First-principles data

According to r2SCAN+rVV10, lithium hexafluorostannate [R-3] has a cell volume V (hexagonal axes) of 314.8 Å³ and a number of formula units Z of 3.
At the r2SCAN level, Cr7Ge [Pm-3] shows a volume of the unit cell (8 atoms) of 93.25 Å³ and a volume per atom of 11.66 Å³.
At the PBEsol level, SiGe2C [P-4m2] shows a unit cell volume (Z = 1) of 65.62 Å³ and a volume per atom of 16.40 Å³.
According to PBEsol, Cu6GaGe [Pmm2] has a volume of the conventional unit cell (Z = 1) of 98.06 Å³.
According to r2SCAN, BeSiSb2 [I-42d] has a volume of the conventional unit cell of 395.0 Å³ and a number of atoms in the cell of 16.
According to r2SCAN, Ba3BPO7 [P63mc] has a unit cell volume of 388.1 Å³ and a number of formula units Z of 2.
According to r2SCAN, La2Sc3In2N7 [R3m] has a volume of the conventional unit cell (hexagonal axes, Z = 3) of 571.3 Å³ and a volume per atom of 13.60 Å³.
According to MACE-MPA-0 (machine-learned potential), SrAl2TiO6 [C2/c] has a cell volume V (Z = 4) of 542.7 Å³ and a volume per atom of 13.57 Å³.
At the PET-OMat-S (machine-learned potential) level, BaScCu2Ge2 [P-3m1] shows a conventional cell volume of 126.4 Å³, a number of formula units Z of 1 and a volume per atom of 21.07 Å³.
According to PET-OMat-S (machine-learned potential), NiCuSnBi [P3m1] has a cell volume V of 77.93 Å³, a number of atoms in the cell of 4 and a volume per atom of 19.48 Å³.
At the r2SCAN level, Cu6Hf2TiAs6 [P-31m] shows a unit cell volume (15 atoms) of 249.2 Å³.
At the PBE level, chalcopyrite ZnSnP2 [I-42d] shows a conventional cell volume of 379.3 Å³ and a number of atoms in the cell of 16.
At the WC level, ZnPtF6 [R-3] shows a cell volume V (hexagonal axes) of 294.4 Å³ and a number of atoms in the cell of 24.
According to PBE, NiAs-type BiNi [P63/mmc] has a unit cell volume of 80.08 Å³, a number of formula units Z of 2 and a volume per atom of 20.02 Å³.
According to HSE06, CuPdNi2Ge2 [P4mm] has a conventional cell volume (Z = 1) of 80.35 Å³.
At the r2SCAN level, Y3ZrN4 [R-3m] shows a volume of the unit cell (hexagonal axes, Z = 3) of 332.6 Å³.
At the r2SCAN level, K2Pd3Ag [R-3m] shows a conventional cell volume (hexagonal axes, Z = 3) of 373.7 Å³ and a volume per atom of 20.76 Å³.
According to r2SCAN+D4, ZrTiTe4 [P2/m] has a volume of the conventional unit cell of 177.4 Å³ and a number of formula units Z of 1.
According to LDA, RbK3N4F2 [Cm] has a volume of the unit cell of 346.0 Å³ and a number of atoms in the cell of 20.
According to PBEsol, palladium monoxide [Fm-3m] has a unit cell volume of 88.54 Å³, a number of atoms in the cell of 8 and a volume per atom of 11.07 Å³.
According to PBE, Pb2HfTiO6 [P4/mmm] has a unit-cell volume of 135.5 Å³ and a number of formula units Z of 1.
According to HISS+SOC, CaAl2SeTe3 [P1] has a conventional cell volume of 228.7 Å³ and a number of formula units Z of 1.
According to rev-vdW-DF2, LuCd4O(BO3)3 [Cm] has a cell volume of 427.3 Å³ and a number of atoms in the cell of 36.
According to PET-OMat (a learned potential that was trained on PBE), at its own relaxed structure and not DFT's, rock-salt lithium chloride has a unit-cell volume of 136.0 Å³ and a number of formula units Z of 4.
According to PBE, CuPt-ordered InGaSb2 [R3m] has a conventional cell volume (hexagonal axes, 12 atoms) of 399.2 Å³.
At the r2SCAN+rVV10 level, Cd3S2Te [P3m1] shows a volume of the conventional unit cell (6 atoms) of 167.9 Å³.
According to rigid-ion Morse (force field), titania-B (remark: doubtful: it relaxed to a cell whose proportions differ from the given one's by over 8%) has a volume of the conventional unit cell (24 atoms) of 294.1 Å³.
According to r2SCAN, WOI4 [I4/m] has a cell volume of 394.3 Å³ and a number of atoms in the cell of 12.
At the MACE-MPA-0 (machine-learned potential) level, t-zirconium oxide shows a volume of the unit cell of 70.57 Å³, a number of atoms in the cell of 6 and a volume per atom of 11.76 Å³.
According to rVV10, W3MoO8 [P-6m2] has a cell volume V (12 atoms) of 140.6 Å³.
At the r2SCAN level, Ti3AsN2 [P63/mmc] shows a unit-cell volume of 139.9 Å³ and a number of formula units Z of 2.
At the PBEsol level, Pt2B [P4/mmm] shows a volume of the unit cell of 38.35 Å³, a number of atoms in the cell of 3 and a volume per atom of 12.78 Å³.